Calculated properties

| crystal | symmetry | method | reflectivity (450 nm) [%] | reflectivity (550 nm) [%] | reflectivity (633 nm) [%] | reflectivity (650 nm) [%] |
|---|---|---|---|---|---|---|
| Y2PdAl8 | P4/mmm | r2SCAN | 60 | 57 | 55 | 54 |
| BiSn2S4 | R-3m | r2SCAN+rVV10 | 44 | 46 | 42 | 42 |
| InAu₂Te | P4/mmm | r2SCAN | 76 | 69 | 67 | 68 |
| BiZr₂Sc₂Sb | I4mm | r2SCAN | 42 | 39 | 47 | 48 |
| Sn₄Pt₃MgBa₂ | P4̄m2 | r2SCAN | 35 | 50 | 56 | 57 |
| NbW2Mo | Immm | r2SCAN | 55 | 56 | 59 | 59 |
| Au₅Mg | C2/m | r2SCAN | 48 | 66 | 81 | 82 |
| InNbTe2 | P-6m2 | r2SCAN+rVV10 | 41 | 39 | 45 | 44 |
| hcp Tc | P63/mmc | r2SCAN | 64 | 64 | 66 | 66 |
| Ra₂TlSbO₆ | Fm3̄m | r2SCAN | 14 | 14 | 15 | 15 |
| Ga₄Au₃RhLa₂ | P4̄m2 | r2SCAN | 50 | 56 | 56 | 57 |
| Rh₂Te₃ | R3̄c | r2SCAN | 51 | 54 | 48 | 47 |
| Zn₂PdZr₃ | P4mm | r2SCAN | 56 | 56 | 53 | 52 |
| PdMo₄Ti₅ | P4/mmm | r2SCAN | 53 | 53 | 58 | 59 |
| SrPt2Al9 | I41/amd | r2SCAN | 63 | 63 | 67 | 68 |
| Y2Pt4GeSi3 | P-4m2 | r2SCAN | 37 | 49 | 50 | 51 |